AgNiSb2 [P-3m1] by r2SCAN+rVV10 => unit cell volume (Z = 1) 80.98 Å³
Ga2Al2GeO8 [C2/m] by PBEsol => unit-cell volume (26 atoms) 268.6 Å³
In2AlPSb2 [Imm2] by PBE => conventional cell volume (12 atoms) 370.1 Å³
TaNb5Ga2N2 [Amm2] by HSE06 => cell volume 286.4 Å³, number of formula units Z 2
Ba2ZnCl6 [P2_1/c] by r2SCAN+rVV10 => unit-cell volume 485.8 Å³, number of atoms in the cell 18
AlB2-type CrB2 by PBE => unit cell volume (Z = 1) 23.04 Å³, volume per atom 7.680 Å³
Ta2NbSe6 [C2/m] by r2SCAN+rVV10 => conventional cell volume 408.1 Å³, number of atoms in the cell 18, volume per atom 22.67 Å³
β-LiAl [Fd-3m] by optB86b-vdW => cell volume V 255.5 Å³, number of atoms in the cell 16
L11 CuNi by PBEsol => unit-cell volume (hexagonal axes, 6 atoms) 64.97 Å³
Mo3CrN4 [R-3m] by PBEsol => cell volume (hexagonal axes, 24 atoms) 228.5 Å³
beta-Fe2Mo3O12 by r2SCAN => unit cell volume 1119 Å³, number of formula units Z 4
AlPGeS [P3m1] by HSE06+D3(BJ) => volume of the unit cell (Z = 1) 83.74 Å³, volume per atom 20.93 Å³